Calculated properties

AgPdMoO5 (C2/c) / r2SCAN / resistivity–mean free path product along the worst axis 997 ×10⁻¹⁶ Ω m² / spin polarisation of the current -100 %
K4U3Si4O17 (C2/m) / r2SCAN+U / formation energy from the elements -3.11 eV/atom
Ca3Rh (Cmcm) / r2SCAN+rVV10 / R(450 nm) 49 % / R(550 nm) 54 % / R(633 nm) 56 % / R(650 nm) 57 %
LaSe2S (Cmcm) / r2SCAN+rVV10 / La 5d orbital occupancy per atom 1.9 / La 4f orbital occupancy per atom 0.2 / La 4f-band center vs. E_F (occupied states) -1.94 eV / Se 4p orbital occupancy per atom 4.1 / Se 4p-band center vs. E_F (occupied states) -2.90 eV / S 3p orbital occupancy per atom 4.7
SrCu3Au2 (P6/mmm) / r2SCAN / unscreened plasma energy of the conduction electrons 5.98 eV / minimum Drude plasma frequency over polarization directions 4.72 eV / localized surface plasmon resonance quality factor −ε_1/ε_2 at 633 nm 0.81 / solar-weighted absorptance of an optically thick sample 31 % / visible transmittance T_vis at a film thickness of 10 nm 39 % / energy width ΔE of the hyperbolic window 0.00 eV
ZrSe3 (P21/m), -3% biaxial strain parallel to (001) / rVV10 / lowest optical-branch frequency at the BZ center (negative for an imaginary mode) 33.45 cm^-1
Mn5V4O12 (C2/c) / r2SCAN+U / VBM offset between the two spin channels 0.05 eV / opposite-spin conduction band edge above the CBM 0.62 eV
B2S2O9 (C2), electron carriers / HSE06+SOC / maximum power factor per unit relaxation time (PF/τ) at 300 K 3.3 ×10¹⁰ W/(m K² s) / maximum power factor per unit relaxation time (PF/τ) at 600 K 8.7 ×10¹⁰ W/(m K² s) / maximum power factor per unit relaxation time (PF/τ) at 900 K 15 ×10¹⁰ W/(m K² s)
Rb2Hg2PdI4 (I4/mmm) / r2SCAN+rVV10 / calculated electronic band gap 0.00 eV
HfCoRhPt (Pmmm) / r2SCAN+SOC / net spin magnetization 0.33 T
BaGaCr2O8 (P-3) / r2SCAN+U / mean atomic volume 14.1 Å³ per atom
LaPdTl (P-62m) / r2SCAN / Drude plasma energy 3.3 eV / rms electron speed at E_F 0.35 ×10⁶ m/s / D(E_F) including both spins 0.81 per eV per atom / electron–phonon coupling constant λ 0.64 / electron-phonon coupling parameter for transport 0.66 / phonon energy at which the cumulative transport electron-phonon coupling reaches half its total 9.0 meV
tetragonal AgGaS2, p-type transport / r2SCAN+SOC / maximum power factor per unit relaxation time (PF/τ) at 300 K 18 ×10¹⁰ W/(m K² s) / maximum power factor per unit relaxation time (PF/τ) at 600 K 38 ×10¹⁰ W/(m K² s) / maximum power factor per unit relaxation time (PF/τ) at 900 K 47 ×10¹⁰ W/(m K² s)
Ba8SrB6N12 (Pm-3m), p-type transport / HSE06+SOC / S (900 K, doping 1e+18 cm⁻³) 784 uV/K / S (900 K, doping 1e+19 cm⁻³) 585 uV/K / S (900 K, doping 1e+20 cm⁻³) 388 uV/K / S (900 K, doping 1e+21 cm⁻³) 196 uV/K
Rb2Zn3PuF12 (R-3m) / r2SCAN / effective density of states at the valence band edge at 300 K 1.9e+20 per cm³ / energy offset ΔE to the next same-spin valence band 0.42 eV / separation of the valence-band edges of the two spin channels 0.00 eV
CmOCl (P4/nmm) / HSE06 / calculated electronic band gap 5.33 eV
TiPtSi (P21/m) / r2SCAN / ratio of absorption cross-section to particle volume for a small sphere suspended in water at wavelengths of 400 to 700 nm 13 μm²/μm³ / ratio of absorption cross-section to particle volume for a small sphere suspended in water at wavelengths of 700 to 1350 nm 3.3 μm²/μm³
CsCaVO4 (P21/m) / r2SCAN (remark: elastically unstable) / C46 -2.5 GPa
BaAs2O6 (P-31m), electron carriers / HSE06+SOC / S (300 K, doping 1e+18 cm⁻³) -395 uV/K / S (300 K, doping 1e+19 cm⁻³) -205 uV/K / S (300 K, doping 1e+20 cm⁻³) -65 uV/K
PdF4 (Fdd2) / PBEsol / lowest optical-branch frequency at the BZ center (negative for an imaginary mode) 34.89 cm^-1
(10-10) Sc3AgAl3Si2 surface (P-62m), Sc termination above Si / r2SCAN / vacuum work function 3.24 eV
Be2GeO4 (I-42d), temperature: 300 / r2SCAN / c-axis lattice thermal conductivity at 300 K from the Boltzmann transport equation with r2SCAN 48.53 W/m-K / increase in κ_L from natural abundance to isotopically pure at 300 K in r2SCAN 8.4 %
TiWZn (P4/nmm) / r2SCAN / Bader volume averaged over Ti sites 10.9 Å³ / Bader volume averaged over W sites 19.2 Å³ / Bader volume averaged over Zn sites 16.9 Å³
LaBiTe (P4/nmm) / r2SCAN+rVV10 / C11 103 GPa / C12 53.4 GPa / C13 29.7 GPa / C33 87.2 GPa / C44 24.6 GPa / C66 63.6 GPa
RbSn3As3 (Pnma) / r2SCAN+rVV10 shifted to the HSE06 gap / n(0) 3.51 / ε_∞ 12.3 / real part of the complex refractive index at 589 nm 4.47 / birefringence in the long-wavelength limit 0.168 / Δn at 589 nm 1.278 / direct optical absorption onset E_onset at 1 μm⁻¹ 1.27 eV
Sr2Ga3Sn (Fmmm) / r2SCAN / DOS(E_F) (with SOC) 0.23 per eV per atom
ZrAuCuAl (F-43m) / LDA / density of states N(E) averaged over approximately E_F ± 0.2 eV 0.343 states/eV per atom / mean magnitude of the group velocity on the Fermi surface 6.499 10⁵ m/s
TiMnCoGe (F-43m), at a temperature of 600 K / r2SCAN / 50% quantile of the κ_L-weighted phonon frequency distribution 154 cm^-1 / 90% quantile of the κ_L-weighted phonon frequency distribution 272 cm^-1
Li4CuCo5O12 (C2) / r2SCAN+U / Bader volume averaged over Li sites 3.0 Å³ / Bader volume averaged over Cu sites 7.6 Å³ / Bader volume averaged over Co sites 6.8 Å³ / Bader volume averaged over O sites 12.0 Å³
LaCo4B (P6/mmm), Gd_La center (18-fold site), 1 out of 6 / r2SCAN / substitution energy E_sub -0.67 eV
HfPd2Zn2 (C2/c) / r2SCAN / unscreened plasma energy of the conduction electrons 3.24 eV / minimum Drude plasma frequency over polarization directions 2.96 eV / first (lowest) plasmon energy 12.19 eV / localized surface plasmon resonance quality factor −ε_1/ε_2 at 633 nm 0.10 / solar-weighted absorptance of an optically thick sample 43 % / visible transmittance T_vis at a film thickness of 10 nm 24 %
Sr2ScBiO6 (R-3) / HSE06 / calculated electronic band gap 3.95 eV